At the SCAN+rVV10 level, ZrTi2Pd3Si3 in P3m1 shows a hole mass (harmonic mean over directions) of 0.783 m_e.